Within r2SCAN+U, SrFe3O(PO4)3 (P21/m) is found to have a shear modulus μ of 45.1 GPa, a modulus of elasticity in tension of 117 GPa, a Poisson's ratio of 0.29, a ρ_calc of 3.74 g cm⁻³, an incompressibility K of 87.9 GPa and a universal anisotropy of 0.81.
Co1 F6 Ni1 Sn1 (No. 149) was studied in r2SCAN+U, where its absolute value of the spin moment μS at the Ni site (SOC included) equals 1.75 μ_B and its absolute value of the spin moment μS at the Co site (SOC included) equals 2.64 μ_B.
Within DFT (r2SCAN), Al2 Ir1 (No. 225) is found to have a formation energy of -0.8 eV atom⁻¹.
AuBi2 (Pa-3) was studied in r2SCAN+rVV10, where its density of states at the Fermi energy equals 0.47 per eV per atom.
Er3Pd20P6 (Fm-3m) was studied in DFT (r2SCAN) (remark: metallic, and in good metals electrons carry most of the heat), where its Pugh's ratio B/G equals 4.22, its longitudinal sound velocity equals 4.61 km s⁻¹, its S-wave velocity VS equals 1.96 km s⁻¹, its average elastic wave velocity vm equals 2.21 km s⁻¹, its θ_Debye equals 264 K and its minimum lattice thermal conductivity equals 0.76 W/(m·K).
Mg1 Ru1 Sc1 Y1 (No. 99) was studied in DFT (r2SCAN), where its Y 4d projected DOS at the Fermi level (states/eV per Y atom) equals 0.53, its Sc 3d projected DOS at the Fermi level (states/eV per Sc atom) equals 0.47 and its Ru 4d projected DOS at the Fermi level (states/eV per Ru atom) equals 0.33.
Within DFT (PBEsol), AgAl2S3I (Cm) (on the lattice of AgGa2S3I) is found to have a lowest zone-centre optic mode frequency (negative when imaginary) of 28.37 cm^-1.
Cs2 P1 Se5 (No. 2) was studied in hybrid DFT (HSE06), where its n-type Fermi surface complexity factor Nv*K* from HSE06 equals 1.8, its me* (HSE06, lightest direction) equals 0.56 m0, its maximum eigenvalue of the electron effective mass tensor at the HSE06 level equals 9.11 m0, its HSE06 minimum direct CB1–CB2 splitting near the CBM equals 0.42 eV, its assured Fermi surface complexity factor for electrons from HSE06 equals 1.7 and its assured electron density-of-states effective mass (HSE06) equals 1.57 m0.